DFT results

compound, space group, theory, result
Nb3Tl, No. 223, PET-OMAD-S (machine-learned potential), conventional cell volume (Z = 2) 147.2 Å³; volume per atom 18.40 Å³
LiScS2, No. 166, DFT-r2SCAN, "cell volume V (hexagonal axes, 12 atoms) 215.0 Å³; volume per atom 17.92 Å³"
In2GaAl2BAs6, No. 8, DFT-HSE06, volume of the conventional unit cell (Z = 2) 546.0 Å³
Al4PAs3, No. 38, GFN1-xTB (tight binding), volume of the unit cell 344.6 Å³; number of formula units Z 2; volume per atom 21.54 Å³